DFT results

Ru2Co3Ag3 in Pmm2; DFT (PBEsol); unit cell volume (8 atoms) 110.4 Å³; volume per atom 13.80 Å³
LaYPd2 in Amm2; GAM (remark: doubtful: it relaxed to a cell whose proportions differ from the given one's by over 8%); unit cell volume 202.8 Å³; number of formula units Z 2
CsCaIrCl6 in No. 149; r²SCAN+rVV10; unit cell volume 288.4 Å³; number of atoms in the cell 9
YRuCo2Ga4 in No. 166; r2SCAN meta-GGA; unit cell volume (hexagonal axes, Z = 3) 367.6 Å³